DFT results

Crystal, Space group, Method, Magnetic moment [μB per atom]
La2YTa2NbO12, #15, HSEsol, 0.00